Simulation summary

Crystal & Space group & Theory & Result \\
\hline
HgGe2O5 & P-1 & GGA-PBEsol & unit cell volume (16 atoms) 188.7 Å³ \\
Tc2ZnSi3 & P4/nmm & r²SCAN & unit cell volume 158.4 Å³; number of formula units Z 2 \\
C4H6N4O7 & P-1 & r2SCAN+rVV10 & unit cell volume 383.9 Å³; number of atoms in the cell 42; volume per atom 9.140 Å³ \\
Ba2TiSnO6 & Fm-3m & GGA-PBE & unit cell volume (40 atoms) 551.0 Å³ \\
Ca2Pb3Bi2O2 & P-4m2 & r²SCAN & unit cell volume 236.7 Å³; number of formula units Z 1 \\
ZnO & Pbca & HSE & unit cell volume (Z = 8) 200.1 Å³; volume per atom 12.51 Å³ \\
MgCo2IrC & P4/mmm & r²SCAN & unit cell volume 59.30 Å³; number of atoms in the cell 5 \\
Hf4TiSe5Te5 & P3m1 & r2SCAN+rVV10 & unit cell volume (15 atoms) 410.2 Å³ \\